Simulation summary

r²SCAN+U predicts that Pb2NiPuO8 (Cmmm, No. 65) has a distance to the convex hull of 63 meV atom⁻¹, a mass per unit volume of 8.69 g/cm3 and a SOC-corrected formation energy of -1.601 eV atom⁻¹. r²SCAN predicts that LiYb(CN2)2 (Pbcn, No. 60) has a mean atoms-in-molecules (AIM) charge on Li of 0.92 e, a mean atoms-in-molecules (AIM) charge on Yb of 2.09 e, a mean atoms-in-molecules (AIM) charge on C of 1.78 e and a mean atoms-in-molecules (AIM) charge on N of -1.64 e. Measurements on MgSe (zinc blende, F-43m) find a band gap of 4.05 eV (300 K). MS2 gives MgSe (P42/mnm) a computed width of the largest electronic gap close to EF of 3.310 eV and a computed highest occupied to lowest unoccupied eigenvalue gap of 3.310 eV. As measured, CdMoTeO6 (P-421m) has a band gap of 3.59 eV (tetragonal). optB88-vdW gives CdMoTeO6 (P-421m, No. 113) a computed minimum direct band gap of 3.18 eV. PET-MAD-S 1.6 (machine-learned potential) predicts that Ni2Au3CuSn6 (P-31c, No. 163) (pressure: 4 GPa) has a cell volume per atom of 19.1 Å³ per atom. HSE gives Na4HfO4 (P-1, No. 2) a computed minimum direct band gap of 4.46 eV, a bandgap calculated with spin–orbit coupling (SOC) of 4.41 eV and a computed lowest direct bandgap including spin-orbit interaction of 4.45 eV. r²SCAN gives AgZn8Ga5 (I-4, No. 82) an unscreened plasma frequency of 4.36 eV, a Fermi velocity vF (rms) of 6.72 ×10⁵ m/s, a bulk resistivity × electron mean free path of 19.0 ×10⁻¹⁶ Ω m², a lowest plasma frequency ωp of 4.24 eV, a max. plasma freq. of 4.42 eV and a resistivity scaling figure of merit ρλ for the best axis of 19.0 ×10⁻¹⁶ Ω m². r²SCAN shifted to the HSE06 gap gives Cu2GaAlSe4 (I-4, No. 82) a computed absorption edge offset above Eg of 0.11 eV, a threshold energy for direct absorption of 10 per micrometer of 2.83 eV, an absorption coefficient at 589 nm from direct transitions of 3.3 per μm and an ideal PCE at 0.5 μm absorber thickness (direct transitions only) of 24.1 %.